First-principles data

We ran r2SCAN+rVV10 on TiNi2S3 (#11) and found that its crystallographic density D_x is 4.30 g/cc.
We ran r2SCAN on CuPd4La2Sb3 (#115) and found that its crystallographic density D_x is 8.67 g/cc.
When magnesium tungstate (#141) is calculated with r2SCAN, the crystallographic density D_x is 5.94 g/cc. In experiments on MgWO4 (P2/c), the density is 6.89 g/cm³.
We ran r2SCAN on Rb2Na2MgZn3P4 (Fmm2) and found that its crystallographic density D_x is 3.317 g/cc, its avg. NN distance r_NN is 2.712 angstrom, its unit-cell parameter a is 8.281 angstrom, its lattice parameter b is 8.359 angstrom, its lattice parameter c is 16.24 angstrom and its average distance between Rb and its 13 nearest neighbours is 3.704 angstrom.